Computed values

- BiIn₂Se₄I [Pnma, no. 62], 300 K: r²SCAN+rVV10 upper cut-off frequency enclosing 50% of the integrated spectral thermal conductivity κ(ω) 24 cm⁻¹, upper cut-off frequency enclosing 90% of the integrated spectral thermal conductivity κ(ω) 67 cm⁻¹
- Li2BaSiTe4 [I-42m]: r²SCAN+rVV10 ΔHf -1.05 eV/atom
- MnO [P6₃mc, no. 186]: SCAN (remark: not the ground state) net magnetic moment μ 2.50 μ_B/atom
- film of cubic La(100) on orthorhombic Ba₂PdF₆(100): r²SCAN+rVV10 (remark: this method failed a lab check: work of separation) work of separation (WoS) 5.92 J/m^2
- NaCaPS₄ [P2₁/m, no. 11]: r2SCAN magnitude of CQ(Ca) 1.71 MHz, highest Ca NQR frequency 0.344 MHz, phosphorus electric field gradient (Vzz) -0.34 ×10²¹ V/m², quadrupole asymmetry parameter for phosphorus 0.29
- LaCoRhSi₂ [I4̄m2, no. 119]: r2SCAN number of electrons in occupied 5d states per La atom 2.2, occupied La 5d band center relative to the Fermi level -2.85 eV, number of electrons in occupied 4f states per La atom 0.2, occupied La 4f band center relative to the Fermi level -2.12 eV, number of electrons in occupied 3d states per Co atom 7.9, occupied Co 3d band center relative to the Fermi level -1.99 eV
- K₂CP₂ [I4/mmm, no. 139]: r2SCAN effective mass of electrons 0.91 m_e
- Sr₃Ni₂Ge₃ [Cmcm, no. 63]: r2SCAN number of electrons in occupied 3d states per Ni atom 8.9, occupied Ni 3d band center relative to the Fermi level -1.79 eV, number of electrons in occupied 4s states per Ge atom 1.7, occupied Ge 4s band center relative to the Fermi level -8.28 eV, number of electrons in occupied 4p states per Ge atom 3.5, occupied Ge 4p band center relative to the Fermi level -2.17 eV
- LuAgSSe [R3̄m, no. 166], biaxial ε∥ = -3%, (112̄0) plane: PBEsol lowest optical phonon frequency at Γ (imaginary shown as negative) 48.99 cm⁻¹, average ε∞ 9.340, orientationally averaged refractive index in the long-wavelength limit 3.056
- Ca₃BBiO₃ [P6₃/mmc, no. 194]: LDA hole conductivity effective mass (directional harmonic mean) 0.486 m_e
- HfTiPd2Sn2 [Pm]: r2SCAN G-modulus 58.0 GPa, tensile modulus 152 GPa, Poisson ratio 0.31, calculated density 9.20 g cm⁻³, bulk modulus B 133 GPa, universal anisotropy factor AU 0.19
- TiSn2O4 [P42/mbc], Ti on Sn's site, in the growth that favours it most: r²SCAN with HSE06 band edges (remark: further charges may be stable) defect formation energy ΔHD,q (q = +1, EF = EV) 1.14 eV